DFT results

* Zr₃Co₂Ga₄ [P6̄, #174], neutral cobalt-on-gallium antisite defect (12-fold site), 27 atoms/cell: r2SCAN (remark: doubtful: the cells may be in different spin or electronic states, so their differences needn't come from the stated change) density of states N(E) averaged over approximately EF ± 0.4 eV 0.474 states/eV per atom
* Cu₂GaAlSe₂S₂ [C2, #5], electron transport: r2SCAN+SOC maximum PF/τ at 300 K with a Seebeck coefficient of at least 100 μV/K in magnitude 1.7 ×10¹⁰ W/(m K² s), maximum PF/τ at 600 K with a Seebeck coefficient of at least 100 μV/K in magnitude 4.6 ×10¹⁰ W/(m K² s), maximum PF/τ at 900 K with a Seebeck coefficient of at least 100 μV/K in magnitude 15 ×10¹⁰ W/(m K² s)
* TlAg₂VCl₆ [P1, #1]: r2SCAN+U+rVV10 hull distance 50 meV per atom, volumetric mass density 4.63 g/cm³, formation energy with SOC -1.026 eV/atom
* Sc₂SnTe₄ [C2/m, #12], free holes: r2SCAN+SOC (remark: The undoped crystal's own electrons and holes change the coefficient by 10 μV/K or more up to 10¹⁹ per cm³ at 300 K, up to 10²⁰ at 600 K and up to 10²⁰ at 900 K, and the second set's often at heavier doping and lower temperature too. Those values, of which some even have their sign reversed, hang on the gap, and on giving electrons and holes the same relaxation time. r2SCAN usually makes a gap too narrow. HSE06 gives these bands a gap of 0.27 eV) Seebeck coefficient at 300 K and a carrier concentration of 1e+18 cm⁻³ -62 μV K⁻¹, Seebeck coefficient at 300 K and a carrier concentration of 1e+19 cm⁻³ 56 μV K⁻¹, Seebeck coefficient at 300 K and a carrier concentration of 1e+20 cm⁻³ 78 μV K⁻¹
* Ba₂BiIrO₆ [Fm3̄m, #225]: r2SCAN barium 5p occupation number per atom 5.9, occupied Ba 5p band center relative to the Fermi level -12.58 eV, bismuth 6s occupation number per atom 1.7, occupied Bi 6s band center relative to the Fermi level -8.74 eV, bismuth 6p occupation number per atom 1.2, occupied Bi 6p band center relative to the Fermi level -5.65 eV
* Pb₇CrZr₈O₂₄ [P1, #1]: B3LYP formation energy from the elements -2.74 eV/atom
* C₆H₈As₂ [P2₁/c, #14], under 2 GPa: HISS+SOC CBM effective mass 0.46 m0
* Cu₂MnSnTe₂S₂ [C2, #5]: r2SCAN single-crystal elastic constant C44 31.2 GPa, single-crystal elastic constant C55 21.0 GPa, single-crystal elastic constant C66 31.5 GPa, single-crystal elastic constant C15 -6.5 GPa, single-crystal elastic constant C25 1.2 GPa, single-crystal elastic constant C35 8.7 GPa
* La₂MgMoO₆ [P1̄, #2]: r2SCAN+U unsigned quadrupole coupling constant (QCC) of Mg 2.90 MHz, highest Mg NQR frequency 0.793 MHz, main component Vzz of the EFG tensor at Mo -10.3 ×10²¹ V/m², electric field gradient asymmetry η at the molybdenum nucleus 0.13, unsigned quadrupole coupling constant (QCC) of Mo 5.50 MHz, highest Mo NQR frequency 1.64 MHz
* RbTlCl2 [P4/mmm]: r2SCAN+rVV10 main component Vzz of the EFG tensor at Cl -2.33 ×10²¹ V/m², electric field gradient asymmetry η at the chlorine nucleus 0.95, unsigned quadrupole coupling constant (QCC) of Cl 4.60 MHz, highest Cl NQR frequency 2.62 MHz
* MgZn₃Se₄ [P4̄m2, #115], constrained to the MgZn₃S₄ lattice: G0W0+BSE BSE refractive index at 589 nm 2.536
* GaP/Al0.625Ga0.375P on GaP(001): HSE06+SOC conduction band step from GaP to Al₀.₆₂₅Ga₀.₃₇₅P -0.376 eV, valence band step from Al₀.₆₂₅Ga₀.₃₇₅P to GaP 0.363 eV, calculated energy gap of GaP 2.218 eV, calculated energy gap of Al₀.₆₂₅Ga₀.₃₇₅P 2.206 eV
* HfZrCTe [P-3m1]: OFR2 density of states N(E) averaged over approximately EF ± 0.4 eV 0.264 states/eV per atom
* NaSmTiO4 [P4/nmm]: r2SCAN mn* parallel to the (001) plane 0.61 m0
* Sc₂Pd₂Sn [P4/mbm, #127]: HSE06 (remark: doubtful: it includes the strain energy of another functional's geometry) formation energy from the elements -1.04 eV/atom
* SmTbCF₂ [P3m1, #156]: r2SCAN (remark: 4f levels left out) hull distance 3 meV per atom, volumetric mass density 7.75 g/cm³
* Y₄Te₃Se₂S₂ [C2/m, #12]: r2SCAN+rVV10 unsigned quadrupole coupling constant (QCC) of S 0.526 MHz, highest S NQR frequency 0.288 MHz
* Sr₂GaGeN [P2₁/m, #11], carbon atom occupying a nitrogen lattice site: r2SCAN with HSE06 band edges unpaired-spin count for q = 0 1, unpaired-spin count for q = -1 0.00
* a-Si₀.₅₁Al₀.₄₉O₁.₄₆N₀.₂: r2SCAN+rVV10 (remark: a learned potential made the glass; this method failed its lab check; its conductivities tend to be low) Allen–Feldman thermal conductivity κAF at 300 K 1.10 W/(m K), thermal diffusivity at 300 K 0.533 mm²/s
* CsMn4AsS3 [Cmcm]: HSE06 largest local moment 4.21 Bohr magnetons, volume magnetization μ0M 0.00 T, energy advantage of parallel spin alignment over the best alternative arrangement -314 meV per magnetic atom
* Nb₅Si₃ [I4/mcm, #140]: r2SCAN average interband contribution to Im(ε) in the 800–2500 nm range 46
* Bi₂Se₂S [R3m, #160]: r2SCAN+SOC (remark: The undoped crystal's own electrons and holes change the coefficient by 10 μV/K or more up to 10¹⁸ per cm³ at 300 K, up to 10¹⁹ at 600 K and up to 10²⁰ at 900 K, and the second set's often at heavier doping and lower temperature too. Those values, of which some even have their sign reversed, hang on the gap, and on giving electrons and holes the same relaxation time. r2SCAN usually makes a gap too narrow. HSE06 gives these bands a gap of 0.38 eV) undoped a-axis Seebeck coefficient at 300 K -201 μV K⁻¹, undoped a-axis Seebeck coefficient at 600 K -132 μV K⁻¹, undoped a-axis Seebeck coefficient at 900 K -99 μV K⁻¹, Seebeck coefficient Sc of the undoped material at 600 K 144 μV K⁻¹, Seebeck coefficient Sc of the undoped material at 900 K 261 μV K⁻¹
* BaSrGa₂ [P4/mmm, #123]: HSE06 density of states N(E) averaged over approximately EF ± 0.2 eV 0.473 states/eV per atom, mean Fermi velocity ⟨vF⟩ 7.037 10⁵ m/s
* Hf2MnFeIr2Al2 [P-4m2]: r2SCAN magnetic moment at the Hf site 0.05 Bohr magnetons, magnetic moment at the Mn site 3.70 Bohr magnetons, magnetic moment at the Fe site -1.96 Bohr magnetons